Calculated properties

Formula	Space group	Case	Functional	Remark	Defect formation enthalpy ΔH$_{f}$ [eV]
Y$_{2}$Rh$_{5}$P$_{2}$	P4/mmm, no. 123	point defect $\mathrm{H_{i}}$ (q = 0), 36-atom supercell, elemental reference states	r²SCAN	-	-0.07
Ba$_{2}$SrB$_{2}$O$_{6}$	C2/m, no. 12	point defect $\mathrm{Li_{i}}$ (q = 0), 33-atom supercell, elemental reference states	MACE-MPA-0 (machine-learned potential)	-	0.19
EuZnGe	P63/mmc	neutral Ge vacancy, Ge-rich	r²SCAN	-	2.62
Mg2Zn5Te7	Imm2	neutral Te vacancy (site 2 of 4), 28-atom cell, from the pure elements	SevenNet-0+D3(BJ) (machine-learned potential)	-	3.00
Rh$_{2}$InSi	P4/mmm, no. 123	point defect $\mathrm{Si_{In}}$ (q = 0), 32-atom supercell, elemental reference states	AM05	doubtful: it includes the strain energy of another functional's geometry	0.71
SnGeSi$_{8}$	P1, no. 1	point defect $\mathrm{V_{Si}}$ (q = 0) (site 2 of 8), 30-atom supercell, elemental reference states	vdW-DF-cx	doubtful: it includes the strain energy of another functional's geometry	1.91
Fe$_{4}$GaGe$_{3}$	R3, no. 146	point defect $\mathrm{B_{i}}$ (q = 0), 32-atom supercell, elemental reference states	GGA-PBEsol	-	1.59
Ca$_{2}$MnSbO$_{6}$	P2$_{1}$/m, no. 11	point defect $\mathrm{V_{Ca}}$ (q = 0), 2e site (0.51, 0.25, 0.04), under Ca-rich conditions	r2SCAN+U	-	8.34
Sn$_{5}$C$_{3}$Ge$_{2}$	P3m1, no. 156	point defect $\mathrm{V_{Sn}}$ (q = 0) (site 1 of 5), 30-atom supercell, elemental reference states	r²SCAN	-	3.84
Al$_{5}$NP$_{4}$	I$\bar{4}$, no. 82	point defect $\mathrm{N_{P}}$ (q = 0), 30-atom supercell, elemental reference states	PBEsol+D3	doubtful: it includes the strain energy of another functional's geometry	-0.35
V$_{2}$GaC	P6$_{3}$/mmc, no. 194	point defect $\mathrm{v_{C}}$ (q = 0), at the C-rich extreme	r²SCAN	-	2.47
BaRu$_{2}$Ge$_{2}$	Fddd, no. 70	point defect $\mathrm{V_{Ge}}$ (q = 0), 30-atom supercell, elemental reference states	HSE	doubtful: it includes the strain energy of another functional's geometry	4.80